optB88-vdW gives tetragonal La2CoAuC [P4/mmm] a volume of the unit cell of 105.0 Å³ and a number of atoms in the cell of 5.
HSE06+D3(BJ) gives monoclinic TiSn3Se8 [P2/m] a volume of the unit cell (12 atoms) of 284.6 Å³ and a volume per atom of 23.72 Å³.
r²SCAN+SOC gives monoclinic Cu2GeS2Te [Cm] a volume of the unit cell (Z = 2) of 250.4 Å³.
r2SCAN predicts that tetragonal FeNi2Pt [I-4m2] has a volume of the unit cell (Z = 2) of 97.92 Å³ and a volume per atom of 12.24 Å³.
PBEsol gives orthorhombic K2HfH4F2 [Amm2] a volume of the unit cell (18 atoms) of 224.2 Å³.
HISS gives La2PtAu [P4/mmm] a volume of the unit cell of 103.5 Å³ and a number of formula units Z of 1.
r2SCAN predicts that ReSTe [F-43m] has a volume of the unit cell (48 atoms) of 1041 Å³.
HSE06 predicts that tetragonal Be2PdS3 [P-4m2] has a volume of the unit cell (Z = 4) of 378.2 Å³ and a volume per atom of 15.76 Å³.
r2SCAN gives rock-salt zirconium monophosphide a volume of the unit cell of 148.2 Å³ and a number of formula units Z of 4.
rev-vdW-DF2 gives trigonal Sn5S4Se6 [P-3m1] a volume of the unit cell of 374.0 Å³ and a number of atoms in the cell of 15.
r2SCAN gives orthorhombic Y3ReO7 [C222_1] a volume of the unit cell (44 atoms) of 579.0 Å³.
r2SCAN predicts that rhombohedral MgNiInRhO6 [R3] has a volume of the unit cell (hexagonal axes) of 633.6 Å³ and a number of formula units Z of 6.
PBEsol predicts that tetragonal Ta2Co2AlP [I-42d] has a volume of the unit cell of 351.7 Å³ and a number of atoms in the cell of 24.
r2SCAN predicts that tetragonal Rh2MnGa [P4/mmm] has a volume of the unit cell of 54.84 Å³ and a number of formula units Z of 1.
PET-OMat-S (machine-learned potential) predicts that delta-Ni2Al3 has a volume of the unit cell (5 atoms) of 69.02 Å³ and a volume per atom of 13.80 Å³.
HSE06 gives orthorhombic LaTiO2N (lanthanum titanium oxynitride) [Ima2] a volume of the unit cell (Z = 4) of 243.4 Å³ and a volume per atom of 12.17 Å³.
rev-vdW-DF2 predicts that hexagonal NaNbS2 [P6_3/mmc] has a volume of the unit cell (Z = 2) of 142.1 Å³ and a volume per atom of 17.76 Å³.
r2SCAN predicts that Mn2NiAl2 [I4/mmm] has a volume of the unit cell of 127.0 Å³ and a number of formula units Z of 2.
PET-MAD-S 1.6 (machine-learned potential) predicts that orthorhombic In4P3As [Amm2] has a volume of the unit cell (16 atoms) of 422.2 Å³ and a volume per atom of 26.38 Å³.
HSEsol gives ZnAl2S4 [Fd-3m] a volume of the unit cell of 984.5 Å³, a number of atoms in the cell of 56 and a volume per atom of 17.58 Å³.
r²SCAN+U predicts that triclinic BiCoO(AsO4) [P-1] has a volume of the unit cell (16 atoms) of 214.1 Å³.
PET-OMat-S (machine-learned potential) gives ZrCo2Ge3 [I4/mmm] a volume of the unit cell of 373.5 Å³ and a number of formula units Z of 4.
LDA predicts that orthorhombic MnCoP [Pnma] has a volume of the unit cell (Z = 4) of 125.1 Å³ and a volume per atom of 10.43 Å³.
r²SCAN+D3(BJ) predicts that orthorhombic PF3 (phosphorus trifluoride) [Ama2] has a volume of the unit cell (16 atoms) of 260.4 Å³ and a volume per atom of 16.27 Å³.